{"formula": "LaMnOTe2", "sg": "C2/m, #12", "xc": "r²SCAN", "ΔH_f [eV per atom]": -1.8}
{"formula": "Sr3Cu2Ga4", "sg": "C2/m, #12", "xc": "r²SCAN", "ΔH_f [eV per atom]": -0.4}
{"formula": "TlSnIF2", "sg": "P2_1/m, #11", "xc": "r²SCAN+rVV10", "ΔH_f [eV per atom]": -1.7}
{"formula": "La2CoCu", "sg": "P4/mmm", "xc": "r²SCAN", "ΔH_f [eV per atom]": 0.0}